According to DFT (r2SCAN), YScAu₄Zn₂ (R3̄m, no. 166) has an energy above hull (E_hull) of 58 meV/atom, a crystal binding energy relative to isolated atoms of 3.75 eV/atom, a DOS at EF of 0.44 per eV per atom, a Sommerfeld constant without mass enhancement of 8.32 mJ/(mol K²), a density of 11.72 g/cm³ and an E_form (SOC) of -0.672 eV/atom.
At the DFT (r2SCAN) level, Ni₃Ga with antimony occupying 2 out of 5 gallium sites shows an excess volume relative to the pure elements of -16.32 %, a heat of formation of -0.2127 eV/atom and an energy above the convex hull of competing phases of 0.0052 eV/atom.
At the DFT (r2SCAN) level, La2MnPt4Ge3 (P-4m2) shows an energy above hull (E_hull) of 38 meV/atom, a crystal binding energy relative to isolated atoms of 5.54 eV/atom, a DOS at EF of 0.43 per eV per atom, a Sommerfeld constant without mass enhancement of 10.1 mJ/(mol K²), a density of 11.32 g/cm³ and an E_form (SOC) of -0.982 eV/atom.
At the PBEsol+DMFT level, CrCo₃S₄ (P4̄3m, no. 215) shows a Sommerfeld parameter γ of 21.656 mJ/(mol K²).
At the r2SCAN+rVV10 level, AgIn₁₂Bi₆ (R3̄, no. 148) shows an energy above hull (E_hull) of 89 meV/atom, a crystal binding energy relative to isolated atoms of 2.59 eV/atom, a DOS at EF of 0.44 per eV per atom, a Sommerfeld constant without mass enhancement of 19.6 mJ/(mol K²), a density of 8.26 g/cm³ and an E_form (SOC) of 0.051 eV/atom.
According to DFT (r2SCAN), Sc₄CCl₅ (C2/m, no. 12) has an energy above hull (E_hull) of 0.0 meV/atom, a crystal binding energy relative to isolated atoms of 4.99 eV/atom, a DOS at EF of 0.40 per eV per atom, a Sommerfeld constant without mass enhancement of 9.4 mJ/(mol K²) and a density of 3.10 g/cm³.
According to DFT (r2SCAN), La2TaRh3Ge4 (P-4m2) has an energy above hull (E_hull) of 95 meV/atom, a crystal binding energy relative to isolated atoms of 5.56 eV/atom, a DOS at EF of 0.65 per eV per atom, a Sommerfeld constant without mass enhancement of 15.4 mJ/(mol K²), a density of 9.13 g/cm³ and an E_form (SOC) of -0.791 eV/atom.
At the r2SCAN+rVV10 level, CdAlSbS (R3m, no. 160) shows a heat capacity at constant volume (50 K) of 32.8 J/(mol K), a heat capacity at constant volume (100 K) of 58.4 J/(mol K), a heat capacity at constant volume (200 K) of 82.8 J/(mol K), a heat capacity at constant volume (298 K) of 91.2 J/(mol K), a heat capacity at constant volume (600 K) of 97.6 J/(mol K) and a heat capacity at constant volume (1000 K) of 98.8 J/(mol K).
According to r2SCAN+rVV10, Y2PtTe (R-3m) has an energy above hull (E_hull) of 64 meV/atom, a crystal binding energy relative to isolated atoms of 5.74 eV/atom, a DOS at EF of 0.59 per eV per atom, a Sommerfeld constant without mass enhancement of 5.52 mJ/(mol K²), a density of 7.77 g/cm³ and an E_form (SOC) of -1.400 eV/atom.
According to DFT (r2SCAN), AgCuVO₄ (I4̄, no. 82) has a vib. entropy (50 K) of 23.1 J/(mol K), a vib. entropy (100 K) of 61.6 J/(mol K), a vib. entropy (200 K) of 126.7 J/(mol K), a vib. entropy (298 K) of 177.1 J/(mol K), a vib. entropy (600 K) of 282.1 J/(mol K) and a vib. entropy (1000 K) of 367.5 J/(mol K).
According to DFT (r2SCAN), HfNi₅B₂ (Immm, no. 71) has an energy above hull (E_hull) of 44 meV/atom, a crystal binding energy relative to isolated atoms of 5.71 eV/atom, a DOS at EF of 0.39 per eV per atom, a Sommerfeld constant without mass enhancement of 7.28 mJ/(mol K²), a density of 9.93 g/cm³ and an E_form (SOC) of -0.458 eV/atom.
At the DFT (r2SCAN) level, SrCaYRuO₆ (Pc, no. 7) shows a vib. entropy (50 K) of 12 J/(mol K), a vib. entropy (100 K) of 52 J/(mol K), a vib. entropy (200 K) of 140 J/(mol K), a vib. entropy (298 K) of 214 J/(mol K), a vib. entropy (600 K) of 368 J/(mol K) and a vib. entropy (1000 K) of 491 J/(mol K).
At the DFT (r2SCAN) level, Sc₅InGa₆ (Immm, no. 71) shows an energy above hull (E_hull) of 110 meV/atom, a crystal binding energy relative to isolated atoms of 3.84 eV/atom, a DOS at EF of 0.42 per eV per atom, a Sommerfeld constant without mass enhancement of 11.9 mJ/(mol K²) and a density of 5.55 g/cm³.
At the DFT (r2SCAN) level, Ta₅Nb₄Au₂ (P1̄, no. 2) shows an energy above hull (E_hull) of 75 meV/atom, a crystal binding energy relative to isolated atoms of 6.61 eV/atom, a DOS at EF of 0.88 per eV per atom, a Sommerfeld constant without mass enhancement of 22.9 mJ/(mol K²), a density of 14.18 g/cm³ and an E_form (SOC) of -0.045 eV/atom.
According to DFT (r2SCAN), Ruddlesden–Popper Sr₄Ru₃O₁₀ (Cmce, no. 64) has an energy above hull (E_hull) of 0.0 meV/atom, a crystal binding energy relative to isolated atoms of 5.38 eV/atom, a DOS at EF of 0.16 per eV per atom, a Sommerfeld constant without mass enhancement of 6.5 mJ/(mol K²) and a density of 6.20 g/cm³.
At the DFT (r2SCAN) level, LaYS₂ (R3̄m, no. 166) shows an energy above hull (E_hull) of 0.0 meV/atom, a crystal binding energy relative to isolated atoms of 5.84 eV/atom, a DOS at EF of 0.48 per eV per atom, a Sommerfeld constant without mass enhancement of 4.52 mJ/(mol K²) and a density of 5.22 g/cm³.